First-principles data

Crystal; Symmetry; Method; Result
Pb3HgSeTe3; #38; GGA-PBEsol; unit cell volume (16 atoms) 509.1 Å³
Ca2MgZn; P4/mmm; r²SCAN; "unit cell volume 110.8 Å³; number of atoms in the cell 4"
CaGa2; #227; r²SCAN; unit cell volume (Z = 8) 489.0 Å³
K3InAs2; #72; r2SCAN+rVV10; "unit cell volume 790.3 Å³; number of atoms in the cell 24"
Zn2Al2Se5; #164; rVV10; unit cell volume (9 atoms) 210.1 Å³
GdScO2; #166; r²SCAN; "unit cell volume (hexagonal axes) 208.6 Å³; number of formula units Z 3; volume per atom 17.38 Å³"
HfNb3S6; #148; GGA-PBEsol; "unit cell volume (hexagonal axes) 1221 Å³; number of formula units Z 6; volume per atom 20.34 Å³"
SnGeSb4Se8; #1; SevenNet-l3i5+D3(BJ) (machine-learned potential); "unit cell volume 387.1 Å³; number of atoms in the cell 14; volume per atom 27.65 Å³"
Ti3Se; #63; HISS; "unit cell volume 254.8 Å³; number of formula units Z 4"
GeBi2Te4; #160; LDA; unit cell volume (hexagonal axes, Z = 3) 657.3 Å³
La2CdSe4; I-42d; r2SCAN+rVV10; "unit cell volume 730.8 Å³; number of atoms in the cell 28"
CsRb2TlBr4; #10; r2SCAN+rVV10; "unit cell volume 325.8 Å³; number of atoms in the cell 8; volume per atom 40.72 Å³"